Simulation summary

| formula | symmetry | functional | result |
|---|---|---|---|
| Ti$_{6}$Al$_{2}$PN | C2/m | LDA | cell volume 290.1 Å³; number of formula units Z 2 |
| AgCu$_{2}$Al$_{4}$ | Cmmm | MS0 | cell volume 211.5 Å³; number of atoms in the cell 14; volume per atom 15.10 Å³ |
| Pd$_{6}$Pt$_{2}$ZnCd$_{3}$ | I4mm | r2SCAN | cell volume 378.0 Å³; number of atoms in the cell 24; volume per atom 15.75 Å³ |
| Li$_{2}$AcPt$_{3}$ | P6/mmm | r2SCAN | cell volume 104.9 Å³; number of atoms in the cell 6 |
| Ta$_{2}$TiFe$_{3}$As$_{3}$ | Amm2 | PBEsol | cell volume (Z = 2) 241.6 Å³; volume per atom 13.42 Å³ |
| CuSiP$_{2}$ | I$\bar{4}$2d | LDA | cell volume 275.2 Å³; number of formula units Z 4 |
| HfZr5P2As2 | Cm | HSE06 | cell volume 397.3 Å³; number of formula units Z 2 |
| CuNb$_{2}$CS$_{2}$ | P3m1 | r2SCAN | cell volume 88.08 Å³; number of atoms in the cell 6 |
| Rb$_{3}$MnNiO$_{4}$ | Cmcm | PBE+U | cell volume (36 atoms) 684.0 Å³ |
| WRh | Pmma | HISS | cell volume 57.23 Å³; number of atoms in the cell 4; volume per atom 14.31 Å³ |
| VRh | Cmmm | PET-OMat-S (machine-learned potential) | cell volume 109.5 Å³; number of formula units Z 4; volume per atom 13.68 Å³ |
| CaAuZn2Sn | I4mm | PBEsol | cell volume (Z = 2) 209.4 Å³ |